Computed values

Crystal	Symmetry	Theory	Remark	Result
chalcopyrite AgAlTe2	-	DFT (PBEsol)	-	cell volume V (Z = 4) 478.6 Å³
tetragonal Zr2Ni	No. 140	DFT-LDA	-	cell volume V (12 atoms) 206.6 Å³; volume per atom 17.21 Å³
ThNiIrGa2	P4/nmm	r2SCAN meta-GGA	-	cell volume V 177.9 Å³; number of formula units Z 2; volume per atom 17.79 Å³
cubic LuCu6S8	No. 225	r2SCAN meta-GGA	-	cell volume V (Z = 4) 1336 Å³; volume per atom 22.27 Å³
trigonal V4In2CO	No. 164	PET-OMat-S (machine-learned potential)	doubtful: it relaxed to a cell whose proportions differ from the given one's by over 8%	cell volume V (Z = 1) 116.6 Å³; volume per atom 14.58 Å³
BaCu2SnS4	P3121	r2SCAN meta-GGA	-	cell volume V (24 atoms) 555.6 Å³
monoclinic LiCuSc2Se4	No. 12	r2SCAN+rVV10	-	cell volume V 311.8 Å³; number of atoms in the cell 16
tetragonal MnFe2Ni	No. 99	MEAM (force field)	-	cell volume V (Z = 1) 47.07 Å³; volume per atom 11.77 Å³
tetragonal Sr3Mg4Y	No. 123	DFT (PBEsol)	-	cell volume V 261.9 Å³; number of formula units Z 1; volume per atom 32.74 Å³
L12 FePd3	-	EAM (force field)	-	cell volume V 56.13 Å³; number of atoms in the cell 4
orthorhombic Rb2PbSe2	No. 72	r2SCAN meta-GGA	-	cell volume V 800.9 Å³; number of atoms in the cell 20
tetragonal Y4ZnIn3	No. 123	r2SCAN meta-GGA	-	cell volume V (Z = 1) 203.4 Å³; volume per atom 25.43 Å³